Calculated properties

| Formula | Space group | Method | Result |
|---|---|---|---|
| TiW3Co8 | P3m1 | DFT (PBEsol) | unit cell volume (Z = 1) 139.2 Å³; volume per atom 11.60 Å³ |
| 1T-PtSe2 | - | optB88-vdW | unit cell volume (3 atoms) 64.02 Å³; volume per atom 21.34 Å³ |